Compound & Space group & Functional & Result \\
\hline
InGa5Te4 & Cm & DFT (PBEsol) & cell volume V 497.5 Å³; number of formula units Z 2 \\
Al$_{3}$Ir$_{4}$Zn & Im$\bar{3}$m, #229 & DFT (PBEsol) & cell volume V 213.4 Å³; number of formula units Z 2; volume per atom 13.34 Å³ \\